First-principles data

In the lab, Na (bcc, Im-3m) shows a linear thermal expansion coefficient of 71 10⁻⁶/K (293 to 373 K), a Grüneisen parameter of 1.25, a heat capacity of 28.24 J/(mol K) (298 K) and a standard entropy of 51.3 J/(mol K) (298 K). We ran DFT (PBEsol) on Na (P63/mmc) and found that its αV/3 (300 K) is 52.06 ppm/K, its mode-averaged Grüneisen parameter at room temperature is 1.100, its isobaric heat capacity at room temperature is 26.14 J/(mol K) and its entropy S at T = 298.15 K is 48.04 J/(mol K).

When CrMg2SO8 (Amm2, #38) is calculated with r2SCAN meta-GGA, the αV/3 (300 K) is 11.78 ppm/K, the mode-averaged Grüneisen parameter at room temperature is 1.003, the isobaric heat capacity at room temperature is 202.1 J/(mol K) and the entropy S at T = 298.15 K is 188.2 J/(mol K).